First-principles data

| crystal | space group | functional | result |
|---|---|---|---|
| CsPt$_2$P$_2$ | I4/mmm | r2SCAN | volume of the conventional unit cell 245.8 Å³; number of formula units Z 2 |
| Sr$_2$YScAg$_4$Zn$_2$ | C222 | PET-OMat-S (machine-learned potential) | volume of the conventional unit cell (Z = 2) 501.9 Å³ |